## Sc5ZrC3 [#8]
r²SCAN+rVV10 results
unit-cell volume: 313.7 Å³
number of formula units Z: 2

## Pd2La2GeAs [#187]
r2SCAN results
conventional cell volume: 137.0 Å³
number of atoms in the cell: 6
volume per atom: 22.84 Å³

## GaCr4 [#87]
SevenNet-l3i5 (machine-learned potential) results
unit-cell volume: 123.2 Å³
number of atoms in the cell: 10

## GeSi3 [P2/m]
PBE results
conventional cell volume: 169.8 Å³
number of formula units Z: 2

## Ge3SnSeTe3 [#160]
MACE-MPA-0 (machine-learned potential) results
unit cell volume (hexagonal axes): 686.8 Å³
number of formula units Z: 3
volume per atom: 28.62 Å³

## SiSn [F-43m]
WC results
volume of the unit cell: 215.4 Å³
number of atoms in the cell: 8

## NbSeS [#186]
r²SCAN+rVV10 results
unit cell volume (6 atoms): 125.5 Å³

## Pd9Ni6CsS2 [#147]
r2SCAN results
unit-cell volume: 307.6 Å³
number of atoms in the cell: 18

## CuAg2PS4 [#82]
PET-OMAD-S (machine-learned potential) results
unit cell volume (16 atoms): 307.9 Å³
volume per atom: 19.24 Å³

## Zr4CN2 [#119]
HSE06 results
unit cell volume: 196.2 Å³
number of formula units Z: 2

## Pb4Cu2VZr [#99]
SOGGA results
unit-cell volume: 162.3 Å³
number of atoms in the cell: 8

## wurtzite CuH
PBEsol results
unit cell volume: 30.88 Å³
number of formula units Z: 2
volume per atom: 7.720 Å³

## AgY2Cd [#123]
WC results
unit cell volume (4 atoms): 95.53 Å³

## BaHCl [P63/mmc]
PET-OMAD-S (machine-learned potential) results
unit-cell volume (Z = 2): 135.2 Å³

## Pt2Pd2SiGe3 [Pm]
PBEsol results
cell volume V: 126.0 Å³
number of formula units Z: 1

## MoTaN2 [#164]
PET-OMat-S (machine-learned potential) results
unit cell volume (16 atoms): 167.3 Å³
volume per atom: 10.45 Å³

## CuCo2Ni3 [#164]
PBEsol results
cell volume (Z = 1): 63.88 Å³

## V2IrO7 [#2]
r²SCAN+rVV10 results
unit cell volume (Z = 2): 338.4 Å³

## Nb5TaIr2 [P-4m2]
PBEsol results
conventional cell volume: 133.7 Å³
number of atoms in the cell: 8
volume per atom: 16.71 Å³

## PdRbCsH2 [#160]
PBEsol results
unit cell volume (hexagonal axes, 15 atoms): 439.2 Å³

## zinc-blende BP
PBEsol results
volume of the conventional unit cell (8 atoms): 92.38 Å³

## Ni4Ti [#87]
r2SCAN results
unit cell volume (10 atoms): 112.9 Å³

## BaZn2GeSn [#107]
optPBE-vdW results
volume of the unit cell (10 atoms): 248.9 Å³

## Al2CoMn [#123]
r2SCAN results
cell volume V: 49.48 Å³
number of formula units Z: 1
volume per atom: 12.37 Å³

## CoRuSc2 [#225]
vdW-DF-C09 results
unit-cell volume (Z = 4): 243.5 Å³

## Sc2InN3 [C2/m]
PBEsol results
conventional cell volume (24 atoms): 280.0 Å³

## CrPdAgF6 [#10]
r²SCAN+U results
unit cell volume (9 atoms): 128.5 Å³
volume per atom: 14.28 Å³

## SrMnSe2O6 [#14]
r²SCAN+U results
volume of the conventional unit cell (Z = 4): 636.0 Å³

## SiGa [F-43m]
r2SCAN results
unit cell volume: 175.4 Å³
number of atoms in the cell: 8
volume per atom: 21.92 Å³

## Al2Mn [#123]
optPBE-vdW results
unit cell volume (Z = 1): 48.37 Å³

## Pt7MnCa2P3 [#119]
r2SCAN results
cell volume (26 atoms): 436.0 Å³

## LuHTeSe [Pm]
PET-MAD-S 1.6+D3(BJ) (machine-learned potential) results
unit cell volume (Z = 2): 202.0 Å³
volume per atom: 25.26 Å³